Calculated properties

compound & space group & method & result \\
\hline
AlH6LiRb2 & Fm-3m, #225 & rev-vdW-DF2 & unit cell volume (40 atoms) 518.4 Å³ \\
AuCu4Mg & F-43m, #216 & DFT-r2SCAN & unit cell volume (Z = 4) 325.4 Å³ \\